Simulation summary

Q: What does r2SCAN give for ZrSiC2 [P63mc]?
A: The conventional cell volume is 106.6 Å³, the number of atoms in the cell is 8 and the volume per atom is 13.32 Å³.

Q: What does MACE-MPA-0 (machine-learned potential) give for Ti3Si5 [P-62m]?
A: The conventional cell volume (Z = 1) is 117.7 Å³.

Q: What does SCAN give for monoclinic Ga2Se3?
A: The conventional cell volume is 501.4 Å³ and the number of formula units Z is 4.

Q: What does MACE-MPA-0 (machine-learned potential) give for double perovskite Sr2CuWO6?
A: The conventional cell volume (20 atoms) is 258.1 Å³.

Task: estimate the rev-vdW-DF2 result for Hf2TiSnTe2S6 [Pm].
Answer: conventional cell volume (Z = 1) 291.1 Å³

Task: estimate the r2SCAN result for Ba3Er4O9 [P3].
Answer: conventional cell volume (16 atoms) 271.4 Å³

Task: estimate the PBEsol result for Si2C5 [Pna21].
Answer: conventional cell volume (Z = 4) 442.7 Å³

Q: What does r2SCAN+rVV10 give for ZrRhCuSn [F-43m]?
A: The conventional cell volume (16 atoms) is 265.0 Å³.